DFT results

| compound | symmetry | method | result |
|---|---|---|---|
| S | P3<sub>2</sub>21 | LDA | cell volume V (9 atoms) 191.5 Å³ |
| Au<sub>2</sub>Ba | P6/mmm | r2SCAN | volume of the unit cell (Z = 1) 85.14 Å³ |
| CdMgTe<sub>2</sub> | I-42d | r2SCAN | cell volume V (16 atoms) 552.8 Å³; volume per atom 34.55 Å³ |
| CHfN<sub>2</sub>V<sub>2</sub> | I4mm | HSE12s+SOC | cell volume (Z = 2) 117.7 Å³; volume per atom 9.808 Å³ |
| BaSr<sub>7</sub> | Fm-3m | r2SCAN | cell volume (32 atoms) 1875 Å³ |
| Hf<sub>2</sub>STe<sub>3</sub> | C2/m | r2SCAN+D3(BJ) | unit-cell volume 727.4 Å³; number of formula units Z 4; volume per atom 30.31 Å³ |
| rock-salt AgBr | Fm-3m | PBEsol | unit cell volume (Z = 4) 182.6 Å³ |
| Cu<sub>2</sub>GaTe<sub>4</sub>Zn | Fmm2 | r2SCAN | conventional cell volume 862.6 Å³; number of atoms in the cell 32 |
| rhombohedral B<sub>4</sub>C | - | r2SCAN+SOC | unit cell volume (hexagonal axes) 331.8 Å³; number of atoms in the cell 45; volume per atom 7.373 Å³ |
| FeO<sub>7</sub>Pb<sub>2</sub>Si<sub>2</sub> | P-42<sub>1</sub>m | PBE+U | unit-cell volume 363.6 Å³; number of formula units Z 2 |
| Pd2GaAl2 | C2/m | optPBE-vdW | conventional cell volume 165.5 Å³; number of formula units Z 2 |
| CmPS<sub>3</sub> | P-1 | r2SCAN+rVV10 | cell volume V 490.2 Å³; number of atoms in the cell 20 |
| Ga<sub>5</sub>NP<sub>4</sub> | R3m | r2SCAN+SOC | unit cell volume (hexagonal axes, 30 atoms) 553.0 Å³ |
| CuY<sub>3</sub>Zn<sub>2</sub> | P4/mmm | r2SCAN+D3(BJ)-ATM | unit cell volume 130.2 Å³; number of atoms in the cell 6 |
| orthorhombic perovskite F<sub>3</sub>MnNa | - | MS2 | unit cell volume (Z = 4) 252.2 Å³; volume per atom 12.61 Å³ |
| pyrochlore In<sub>2</sub>O<sub>7</sub>Ru<sub>2</sub> | - | r2SCAN | conventional cell volume 997.0 Å³; number of formula units Z 8; volume per atom 11.33 Å³ |